TiN(001)/PtSi(210) (MnP structure) interface / r²SCAN+rVV10 / interface separation energy 1.65 J m⁻² / work of adhesion Wad (at most 2γ_metal) 1.65 J m⁻² / Young's contact angle 94 deg / interfacial separation 2.03 Å
GeSi₂Se₆ (C2/c) / HSE06 hybrid DFT / theoretical band gap Eg 2.1 eV